{"formula": "Mo5B2As", "sg": "I4/mcm", "xc": "r²SCAN", "remark": "metallic, and in good metals electrons carry most of the heat", "Pugh's ratio B/G": 2.50, "longitudinal sound velocity [km/s]": 6.66, "shear wave velocity [km/s]": 3.40, "Debye-averaged speed of sound [km/s]": 3.81, "θ_Debye [K]": 485, "minimum lattice thermal conductivity κ_min [W/(m·K)]": 1.4}
{"formula": "MgCo4P2", "sg": "P42/mnm", "xc": "r²SCAN", "remark": "metallic, and in good metals electrons carry most of the heat", "Pugh's ratio B/G": 2.28, "longitudinal sound velocity [km/s]": 6.56, "shear wave velocity [km/s]": 3.45, "Debye-averaged speed of sound [km/s]": 3.86, "θ_Debye [K]": 505, "minimum lattice thermal conductivity κ_min [W/(m·K)]": 1.5}
{"formula": "Ca₃YTi₄O₁₂", "sg": "Pm, monoclinic", "xc": "r²SCAN+U", "remark": "metallic, and in good metals electrons carry most of the heat", "Pugh's ratio B/G": 1.95, "longitudinal sound velocity [km/s]": 8.51, "shear wave velocity [km/s]": 4.70, "Debye-averaged speed of sound [km/s]": 5.23, "θ_Debye [K]": 696, "minimum lattice thermal conductivity κ_min [W/(m·K)]": 2.0}
{"formula": "Bi₁₂CoO₂₀", "sg": "I23, cubic", "xc": "r²SCAN+U", "Pugh's ratio B/G": 1.96, "longitudinal sound velocity [km/s]": 3.38, "shear wave velocity [km/s]": 1.86, "Debye-averaged speed of sound [km/s]": 2.07, "θ_Debye [K]": 245, "minimum lattice thermal conductivity κ_min [W/(m·K)]": 0.62}
{"formula": "Cs₂Pt₃Se₄", "sg": "Fmmm, orthorhombic", "xc": "r²SCAN+rVV10", "Pugh's ratio B/G": 2.62, "longitudinal sound velocity [km/s]": 2.36, "shear wave velocity [km/s]": 1.18, "Debye-averaged speed of sound [km/s]": 1.33, "θ_Debye [K]": 130, "minimum lattice thermal conductivity κ_min [W/(m·K)]": 0.28}
{"formula": "CaPdSn₂", "sg": "Cmcm, orthorhombic", "xc": "r²SCAN", "remark": "metallic, and in good metals electrons carry most of the heat", "Pugh's ratio B/G": 2.43, "longitudinal sound velocity [km/s]": 3.83, "shear wave velocity [km/s]": 1.97, "Debye-averaged speed of sound [km/s]": 2.21, "θ_Debye [K]": 230, "minimum lattice thermal conductivity κ_min [W/(m·K)]": 0.53}
{"formula": "B2 HoCd", "xc": "r²SCAN", "remark": "metallic, and in good metals electrons carry most of the heat", "Pugh's ratio B/G": 2.09, "longitudinal sound velocity [km/s]": 3.41, "shear wave velocity [km/s]": 1.84, "Debye-averaged speed of sound [km/s]": 2.06, "θ_Debye [K]": 208, "minimum lattice thermal conductivity κ_min [W/(m·K)]": 0.46}
{"formula": "ordered CaMg₀.₇₅Zn₀.₂₅", "sg": "P4/mmm, tetragonal", "xc": "r²SCAN", "remark": "metallic, and in good metals electrons carry most of the heat", "Pugh's ratio B/G": 1.76, "longitudinal sound velocity [km/s]": 4.87, "shear wave velocity [km/s]": 2.77, "Debye-averaged speed of sound [km/s]": 3.08, "θ_Debye [K]": 297, "minimum lattice thermal conductivity κ_min [W/(m·K)]": 0.61}